Simulation summary

Compound, Symmetry, Case, Method, Work of adhesion at the interface with Cu(001) calculated with the r2SCAN functional [J/m^2], r2SCAN wetting ratio with Cu(001)
TiNi4IrAl2, I4/mmm, partner: Cu(001), r2SCAN, 2.77, 0.79